DFT results

| Compound | Symmetry | Functional | Result |
|---|---|---|---|
| orthorhombic Cs2 Mn1 Po2 | Ibam | r2SCAN+rVV10 shifted to the HSE06 gap | refractive index n along [100] at λ = 589 nm 2.41; refractive index n along [010] at λ = 589 nm 2.44; refractive index n_c at 589 nm 2.62 |
| Li2BaSnTe4 | I-42m | r2SCAN+rVV10 shifted to the HSE06 gap | ordinary-ray index of refraction at a wavelength of 589 nm 3.03; refractive index n_c at 589 nm 2.88 |
| monoclinic K3 S6 Sc2 U1 | C2/m | r2SCAN shifted to the HSE06 gap | real part of the refractive index at 589 nm with the electric field 25° off the b axis 1.78; 589 nm refractive index along an indicatrix axis inclined at 26° to a 2.01; n(589 nm) nearly ⊥ ab 2.19 |
| orthorhombic Cl8 Mn3 Ni1 | C222 | r2SCAN+U shifted to the HSE06 gap | refractive index n along [100] at λ = 589 nm 1.83; refractive index n along [010] at λ = 589 nm 1.84; refractive index n_c at 589 nm 1.86 |
| C5H3BrN2S | P21/c | r2SCAN+rVV10 shifted to the HSE06 gap | refractive index at 589 nm nearly normal to the bc plane 1.71; refractive index at 589 nm at 7° to the c axis 2.00; refractive index n along [010] at λ = 589 nm 2.23 |
| Cs2TlBi | P21/m | r2SCAN shifted to the HSE06 gap + spin-orbit coupling | refractive index n along [010] at λ = 589 nm 2.43; refractive index at 589 nm at 37° to the c axis 2.30; 589 nm refractive index along an indicatrix axis inclined at 17° to a 2.98 |
| monoclinic Ac1 Co4 O8 | C2/m | r2SCAN+U shifted to the HSE06 gap | n(589 nm) nearly ⊥ ab 2.22; refractive index n along [010] at λ = 589 nm 2.49; 589 nm refractive index along an indicatrix axis inclined at 6° to a 2.66 |
| triclinic C18H28Br2 | P-1 | r2SCAN+rVV10 shifted to the HSE06 gap | real part of the refractive index at 589 nm with the electric field 19° off the b axis 1.61; 589 nm refractive index along an indicatrix axis inclined at 42° to a 1.75; refractive index at 589 nm at 15° to the c axis 1.86 |
| hexagonal H9 Rb3 Rh2 | P63/mmc | r2SCAN shifted to the HSE06 gap | ordinary-ray index of refraction at a wavelength of 589 nm 1.75; refractive index n_c at 589 nm 1.97 |
| orthorhombic As1 In1 Se1 | Pnma | r2SCAN+rVV10 shifted to the HSE06 gap | refractive index n along [100] at λ = 589 nm 3.57; refractive index n along [010] at λ = 589 nm 3.77; refractive index n_c at 589 nm 3.12 |
| trigonal Mn4 O9 Ta2 | P-3c1 | r2SCAN+U shifted to the HSE06 gap | ordinary-ray index of refraction at a wavelength of 589 nm 2.15; refractive index n_c at 589 nm 2.07 |
| rhombohedral K3 Po1 Se3 Ta1 | R3m | r2SCAN+rVV10 shifted to the HSE06 gap | ordinary-ray index of refraction at a wavelength of 589 nm 2.44; refractive index n_c at 589 nm 2.53 |
| orthorhombic Be1 Rb1 S3 Tm1 | Cmcm | r2SCAN shifted to the HSE06 gap | refractive index n along [100] at λ = 589 nm 2.21; refractive index n along [010] at λ = 589 nm 2.09; refractive index n_c at 589 nm 2.20 |
| C8H15N3S | P-1 | r2SCAN+rVV10 shifted to the HSE06 gap | refractive index at 589 nm at 34° to the c axis 1.61; 589 nm refractive index along an indicatrix axis inclined at 43° to a 1.76; real part of the refractive index at 589 nm with the electric field 29° off the b axis 1.99 |
| orthorhombic O4 Pd1 Y2 | Pbca | r2SCAN shifted to the HSE06 gap | refractive index n along [100] at λ = 589 nm 2.74; refractive index n along [010] at λ = 589 nm 2.78; refractive index n_c at 589 nm 2.05 |
| tetragonal Ag1 Cr2 O8 Y1 | I-4m2 | r2SCAN shifted to the HSE06 gap | ordinary-ray index of refraction at a wavelength of 589 nm 2.42; refractive index n_c at 589 nm 2.54 |